AsGe2S2 (C2/m)
functional: r2SCAN + spin-orbit coupling
remark: The undoped crystal's own electrons and holes change the coefficient by 10 μV/K or more up to 10²¹ per cm³ at 300 K, up to 10²¹ at 600 K and up to 10²¹ at 900 K, and the second set's often at heavier doping and lower temperature too. Those values hang on the overlap, and on giving electrons and holes the same relaxation time. r2SCAN can close a real gap. HSE06 gives these bands no gap
undoped Seebeck coefficient with scattering by density of states (300 K): 2 μV/K
undoped Seebeck coefficient with scattering by density of states (600 K): 4 μV/K
undoped Seebeck coefficient with scattering by density of states (900 K): 5 μV/K

Ag2Ga2STe3 (C2)
functional: HSE06 + spin-orbit coupling
undoped Seebeck coefficient with scattering by density of states (900 K): -738 μV/K

Ag3O4P (I-42m)
functional: HSE06 + spin-orbit coupling
undoped Seebeck coefficient with scattering by density of states (900 K): -915 μV/K

Cu2AuAsSe4 (I-42m)
functional: r2SCAN + spin-orbit coupling
remark: The undoped crystal's own electrons and holes change the coefficient by 10 μV/K or more up to 10²¹ per cm³ at 300 K, up to 10²¹ at 600 K and up to 10²¹ at 900 K, and the second set's often at heavier doping and lower temperature too. Those values hang on the overlap, and on giving electrons and holes the same relaxation time. r2SCAN can close a real gap
undoped Seebeck coefficient with scattering by density of states (300 K): -2 μV/K
undoped Seebeck coefficient with scattering by density of states (600 K): 0 μV/K
undoped Seebeck coefficient with scattering by density of states (900 K): 5 μV/K

CuKS3Zr (Cmcm)
functional: r2SCAN + spin-orbit coupling
remark: The undoped crystal's own electrons and holes change the coefficient by 10 μV/K or more up to 10¹⁹ per cm³ at 900 K, and the second set's often at heavier doping and lower temperature too. Those values hang on the gap, and on giving electrons and holes the same relaxation time. r2SCAN usually makes a gap too narrow. HSE06 gives these bands a gap of 1.49 eV
undoped Seebeck coefficient with scattering by density of states (600 K): 443 μV/K
undoped Seebeck coefficient with scattering by density of states (900 K): 259 μV/K

SrAu2SnSe4 (I222)
functional: HSE06 + spin-orbit coupling
undoped Seebeck coefficient with scattering by density of states (900 K): 118 μV/K

La4N2Se2S (C2/m)
functional: HSE06 + spin-orbit coupling
undoped Seebeck coefficient with scattering by density of states (900 K): 206 μV/K

Cd4STe3 (Pmm2)
functional: r2SCAN + spin-orbit coupling
remark: The undoped crystal's own electrons and holes change the coefficient by 10 μV/K or more up to 10¹⁸ per cm³ at 900 K, and the second set's often at heavier doping and lower temperature too. Those values hang on the gap, and on giving electrons and holes the same relaxation time. r2SCAN usually makes a gap too narrow. HSE06 gives these bands a gap of 1.15 eV
undoped Seebeck coefficient with scattering by density of states (600 K): -675 μV/K
undoped Seebeck coefficient with scattering by density of states (900 K): -451 μV/K

Na2O3Zn2 (P21/c)
functional: r2SCAN + spin-orbit coupling
undoped Seebeck coefficient with scattering by density of states (900 K): -887 μV/K

Sr2AgCuO4 (P4/mmm)
functional: r2SCAN + spin-orbit coupling
remark: The undoped crystal's own electrons and holes change the coefficient by 10 μV/K or more up to 10²¹ per cm³ at 300 K, up to 10²¹ at 600 K and up to 10²¹ at 900 K, and the second set's often at heavier doping and lower temperature too. Those values hang on the overlap, and on giving electrons and holes the same relaxation time. r2SCAN can close a real gap. HSE06 gives these bands no gap
undoped Seebeck coefficient with scattering by density of states (300 K): 6 μV/K
undoped Seebeck coefficient with scattering by density of states (600 K): 9 μV/K
undoped Seebeck coefficient with scattering by density of states (900 K): 5 μV/K

Ba2GaPSn (P21/m)
functional: r2SCAN + spin-orbit coupling
remark: The undoped crystal's own electrons and holes change the coefficient by 10 μV/K or more up to 10¹⁹ per cm³ at 300 K, up to 10²⁰ at 600 K and up to 10²⁰ at 900 K, and the second set's often at heavier doping and lower temperature too. Those values hang on the gap, and on giving electrons and holes the same relaxation time. r2SCAN usually makes a gap too narrow. HSE06 gives these bands a gap of 0.25 eV
undoped Seebeck coefficient with scattering by density of states (300 K): 133 μV/K
undoped Seebeck coefficient with scattering by density of states (600 K): 100 μV/K
undoped Seebeck coefficient with scattering by density of states (900 K): 82 μV/K

F3HgK (Pm-3m)
functional: r2SCAN + spin-orbit coupling
remark: The undoped crystal's own electrons and holes change the coefficient by 10 μV/K or more up to 10¹⁸ per cm³ at 900 K, and the second set's often at heavier doping and lower temperature too. Those values hang on the gap, and on giving electrons and holes the same relaxation time. r2SCAN usually makes a gap too narrow. HSE06 gives these bands a gap of 2.16 eV
undoped Seebeck coefficient with scattering by density of states (600 K): -777 μV/K
undoped Seebeck coefficient with scattering by density of states (900 K): -522 μV/K

AsRb3 (P63/mmc)
functional: HSE06 + spin-orbit coupling
undoped Seebeck coefficient with scattering by density of states (300 K): -570 μV/K
undoped Seebeck coefficient with scattering by density of states (600 K): -243 μV/K
undoped Seebeck coefficient with scattering by density of states (900 K): -153 μV/K

Cu3Se2Te2V (Cmm2)
functional: r2SCAN + spin-orbit coupling
remark: The undoped crystal's own electrons and holes change the coefficient by 10 μV/K or more up to 10¹⁸ per cm³ at 600 K and up to 10¹⁹ at 900 K, and the second set's often at heavier doping and lower temperature too. Those values hang on the gap, and on giving electrons and holes the same relaxation time. r2SCAN usually makes a gap too narrow
undoped Seebeck coefficient with scattering by density of states (600 K): 534 μV/K
undoped Seebeck coefficient with scattering by density of states (900 K): 351 μV/K

Li2SnSe3 (Cc)
functional: r2SCAN + spin-orbit coupling
undoped Seebeck coefficient with scattering by density of states (900 K): -821 μV/K

GeInTe3 (P-31m)
functional: HSE06 + spin-orbit coupling
undoped Seebeck coefficient with scattering by density of states (600 K): 369 μV/K
undoped Seebeck coefficient with scattering by density of states (900 K): 103 μV/K

In2S5Zn2 (P63mc)
functional: HSE06 + spin-orbit coupling
undoped Seebeck coefficient with scattering by density of states (600 K): -711 μV/K
undoped Seebeck coefficient with scattering by density of states (900 K): -472 μV/K

HgKSb (P63/mmc)
functional: HSE06 + spin-orbit coupling
undoped Seebeck coefficient with scattering by density of states (300 K): -486 μV/K
undoped Seebeck coefficient with scattering by density of states (600 K): -268 μV/K
undoped Seebeck coefficient with scattering by density of states (900 K): -199 μV/K

AgIn3Sb2Te2 (P-4m2)
functional: r2SCAN + spin-orbit coupling
remark: The undoped crystal's own electrons and holes change the coefficient by 10 μV/K or more up to 10¹⁹ per cm³ at 300 K, up to 10¹⁹ at 600 K and up to 10²⁰ at 900 K, and the second set's often at heavier doping and lower temperature too. Those values, of which some even have their sign reversed, hang on the gap, and on giving electrons and holes the same relaxation time. r2SCAN usually makes a gap too narrow. HSE06 gives these bands a gap of 0.27 eV
undoped Seebeck coefficient with scattering by density of states (300 K): -64 μV/K
undoped Seebeck coefficient with scattering by density of states (600 K): -42 μV/K
undoped Seebeck coefficient with scattering by density of states (900 K): -32 μV/K

half-Heusler NbRhSn
functional: r2SCAN + spin-orbit coupling
remark: The undoped crystal's own electrons and holes change the coefficient by 10 μV/K or more up to 10¹⁹ per cm³ at 900 K, and the second set's often at heavier doping and lower temperature too. Those values hang on the gap, and on giving electrons and holes the same relaxation time. HSE06 gives these bands a gap of 1.28 eV
undoped Seebeck coefficient with scattering by density of states (600 K): -642 μV/K
undoped Seebeck coefficient with scattering by density of states (900 K): -460 μV/K

InGaS2 (I4/mcm)
functional: HSE06 + spin-orbit coupling
undoped Seebeck coefficient with scattering by density of states (300 K): -107 μV/K
undoped Seebeck coefficient with scattering by density of states (600 K): -98 μV/K
undoped Seebeck coefficient with scattering by density of states (900 K): -91 μV/K

BiSe3Y (P21/m)
functional: HSE06 + spin-orbit coupling
undoped Seebeck coefficient with scattering by density of states (600 K): -240 μV/K
undoped Seebeck coefficient with scattering by density of states (900 K): -150 μV/K

IrAsSe (Pca21)
functional: r2SCAN + spin-orbit coupling
undoped Seebeck coefficient with scattering by density of states (900 K): -696 μV/K

CdSSe4Zn4 (Imm2)
functional: r2SCAN + spin-orbit coupling
undoped Seebeck coefficient with scattering by density of states (900 K): -923 μV/K